Calculated properties

Ce<sub>4</sub>CI<sub>2</sub>BrCl<sub>2</sub> [C2/m, no. 12]
functional: HSE06
theoretical bandgap: 0.00 eV

GaAlP2 [P-4m2], -1.6% biaxial strain in the (110) plane
functional: r²SCAN
softest optical mode frequency at q = 0 (negative if unstable): 104.6 cm⁻¹
lattice thermal conductivity (κ<sub>xx</sub> + κ<sub>yy</sub> + κ<sub>zz</sub>)/3 at 300 K: 48.82 W/(m·K)
κ<sub>lat</sub> ⊥ c at 300 K: 55.44 W/(m·K)
c-axis component of the lattice thermal conductivity tensor at 300 K: 35.58 W/(m·K)
orientation-averaged phonon thermal conductivity at 300 K for isotopically pure material: 50.32 W/(m·K)

YIr<sub>12</sub>B<sub>6</sub> [R-3m, no. 166], 193Ir nuclear gamma resonance (NGR) spectrum
functional: r²SCAN
average isomer shift relative to Ir metal: -0.33 mm/s

Ag0.312Cu2.688PS4 [Pmn21], random alloy
functional: r²SCAN
energy of mixing: 8.2 meV per atom
alloy interaction parameter: 0.234 eV per shared site
ρ: 4.30 g/cc
relative volume of mixing ΔV<sub>mix</sub>/V<sub>Vegard</sub>: 0.0 %

cobalt monosilicide [Immm, no. 71], +3.38% shear strain between [010] and [001]
functional: r2SCAN+rVV10
mean density of states in a window of roughly ±0.2 eV centred on E<sub>F</sub>: 0.519 states/eV per atom
average v<sub>F</sub>: 3.052 10⁵ m/s
energy relative to the unstrained structure: 5.952 meV per atom
σ<sub>shear</sub>: 4.952 GPa

FeVSb<sub>2</sub>O<sub>8</sub>F<sub>2</sub> [P-1, no. 2]
functional: PET-OMat-S (machine-learned potential)
VRH shear modulus G: 48.30 GPa
Young's modulus (Voigt–Reuss–Hill average): 116.7 GPa
Voigt-Reuss-Hill Poisson ratio ν<sub>VRH</sub>: 0.208
longitudinal sound speed in the polycrystalline material: 5.376 km/s
isotropic aggregate V<sub>S</sub>: 3.263 km/s
Debye temperature Θ<sub>D</sub> from the average sound velocity: 450.8 K

C<sub>4</sub>H<sub>4</sub>BrCuO<sub>4</sub>PS [P2<sub>1</sub>/c, no. 14]
functional: HSE06
largest unsigned sphere-projected magnetic moment among copper sites: 0.77 Bohr magnetons

K<sub>2</sub>CoSe<sub>2</sub> [Ibam, no. 72]
functional: r2SCAN+rVV10 and HSE06
static k value: 7.0

Ca<sub>3</sub>Si<sub>2</sub>P<sub>4</sub> [P2<sub>1</sub>/c, no. 14], holes
functional: r2SCAN + SOC
remark: The undoped crystal's own electrons and holes change the coefficient by 10 μV/K or more up to 10¹⁸ per cm³ at 900 K, and the second set's often at heavier doping and lower temperature too. Those values hang on the gap, and on giving electrons and holes the same relaxation time. r2SCAN usually makes a gap too narrow. HSE06 gives these bands a gap of 1.52 eV
Seebeck coefficient at 900 K and a carrier concentration of 1e+18 cm⁻³: 578 μV/K
Seebeck coefficient at 900 K and a carrier concentration of 1e+19 cm⁻³: 410 μV/K
Seebeck coefficient at 900 K and a carrier concentration of 1e+20 cm⁻³: 222 μV/K
Seebeck coefficient at 900 K and a carrier concentration of 1e+21 cm⁻³: 91 μV/K

BaLa<sub>2</sub>ZnS<sub>5</sub> [I4/mcm, no. 140], K dopant on a Ba site
functional: r2SCAN with HSE06 band edges
remark: further charges may be stable
(+1/−1) thermodynamic transition level above the valence band edge: 0.34 eV
(+1/−1) thermodynamic transition level below the conduction band edge: 1.99 eV

NbTeO<sub>5</sub> [P1, no. 1]
functional: r²SCAN
B<sub>0</sub>: 111 GPa

BaSeF [C2/m, no. 12]
functional: r²SCAN
average volume per atom: 25.4 Å³/atom

Rb3(B12H12)Cl [R-3m], electrons
functional: r2SCAN + SOC
(PF/τ)_max (300 K): 3.7 ×10¹⁰ W/(m K² s)
(PF/τ)_max (600 K): 13 ×10¹⁰ W/(m K² s)
(PF/τ)_max (900 K): 24 ×10¹⁰ W/(m K² s)

Ag<sub>2</sub>Zn<sub>3</sub> [Immm, no. 71]
functional: r²SCAN
unscreened plasma energy of the conduction electrons: 8.95 eV
lowest principal unscreened plasma frequency: 8.07 eV
lowest plasmon energy: 9.08 eV
Q<sub>LSP</sub> (−ε′/ε″) at 633 nm: 1.7
percentage of solar radiation absorbed by an opaque slab: 15 %
T<sub>lum</sub> (film thickness 10 nm): 25 %

fcc Cu(111)/cubic Xe(111)
functional: r2SCAN+rVV10
minimum distance across the interface d<sub>min</sub>: 3.47 Å
interface dipole (ID): 0.798 eV

CaYCuSe<sub>3</sub> [Cmcm, no. 63]
functional: r²SCAN
m<sub>h</sub>* (harmonic average over directions): 0.650 mₑ